With r2SCAN, we obtain for SrAu2AlSn (#129) a volume per atom of 23.1 Å3/atom.
Calculations on Ni-site Co (CoNi) in TaNiAgAl (#216) (1/8 substitution) with PBEsol yield a mean density of states in a window of roughly ±0.4 eV centred on EF of 0.516 states/eV per atom.
With r2SCAN, we obtain for Mo3Al4Ge2 (#5) a stiffness coefficient c11 of 332 GPa, a stiffness coefficient c12 of 77.4 GPa, a stiffness coefficient c13 of 85.5 GPa, a stiffness coefficient c22 of 320 GPa, a stiffness coefficient c23 of 75.8 GPa and a stiffness coefficient c33 of 397 GPa.
With r²SCAN + SOC, we obtain for AgIn4GaSe8 (#111) a VB spin splitting of 0.00 meV, a spin splitting of the conduction band of 0.00 meV and a spin-splitting coefficient αCB of 0.06 eV Å.
With r²SCAN+rVV10, we obtain for HfTeS4 (#12) a modulus of elasticity in shear of 23.9 GPa, an elastic modulus (E) of 58.4 GPa, a Poisson's coefficient ν of 0.22, a mass per unit volume of 5.08 g/cm^3, a bulk modulus of 25.9 GPa and a universal anisotropic index of 5.0.
With r2SCAN, we obtain for K3Li2IO6 (#12) a Vzz(Li) of 0.32 ×10²¹ V/m², an EFG asymmetry (Li) of 0.98, a magnitude of CQ(Li) of 0.307 MHz, a highest zero-field quadrupole resonance frequency of the Li nuclei of 0.176 MHz, a Vzz(I) of 2.30 ×10²¹ V/m² and an EFG asymmetry (I) of 0.01.
Calculations on Sr5Mn5O13 (#83) with r²SCAN+U yield a B0 of 134 GPa.
Calculations on ordered Rb0.5K0.5H (#160) with PBEsol yield a static k value of 7.7.